We ran r2SCAN+U on CaVMoO6 (#9) and found that its valence band edge splitting ΔEv between spin channels is 1.93 eV and its opposite-spin conduction band edge above the CBM is 0.22 eV.
When a film of CoPt(100) on InSb(110) is calculated with r2SCAN+rVV10, the shortest film–substrate distance is 2.61 Å and the interface dipole Δ is 0.420 eV.